Computed values

We ran DFT-r2SCAN on Ti3Cu4Si4 (Immm) and found that its distance to the convex hull is 21 meV atom⁻¹, its cohesive energy is 4.85 eV per atom, its DOS(EF) is 0.42 per eV per atom, its Sommerfeld parameter γ from the bare DOS at EF is 10.9 mJ/(mol K²) and its ρ_calc is 5.69 g/cm³.